SrPtSn2Sb in I4mm, #107 by r2SCAN => unit cell volume (10 atoms) 266.7 Å³, volume per atom 26.67 Å³
fluorite-type SrCl2 in Fm-3m by r2SCAN => unit cell volume 342.1 Å³, number of formula units Z 4, volume per atom 28.51 Å³
HfZrO4 in I41/a by PET-OMat-S+D3(BJ) (machine-learned potential) => unit cell volume 267.9 Å³, number of atoms in the cell 24
CaFeCoSiP in Imm2 by optB88-vdW => unit cell volume (10 atoms) 147.3 Å³